tetragonal Li<sub>2</sub>SrPbO<sub>4</sub> (lithium strontium lead oxide) (space group I-42m) by r2SCAN → 6s-projected electron count per Pb site in the occupied bands 1.0, centroid of the occupied Pb 6s PDOS (E<sub>VBM</sub> = 0) -6.13 eV, 6p-projected electron count per Pb site in the occupied bands 1.0, centroid of the occupied Pb 6p PDOS (E<sub>VBM</sub> = 0) -2.42 eV, 2p-projected electron count per O site in the occupied bands 5.1, centroid of the occupied O 2p PDOS (E<sub>VBM</sub> = 0) -1.16 eV
cesium barium uranium sulfide (Cs2Ba2US6) (space group No. 12) by r²SCAN+rVV10 → 5p-projected electron count per Cs site in the occupied bands 6.0, centroid of the occupied Cs 5p PDOS (E<sub>VBM</sub> = 0) -7.78 eV, 5p-projected electron count per Ba site in the occupied bands 6.0, centroid of the occupied Ba 5p PDOS (E<sub>VBM</sub> = 0) -11.79 eV, 6d-projected electron count per U site in the occupied bands 2.9, 5f-projected electron count per U site in the occupied bands 2.7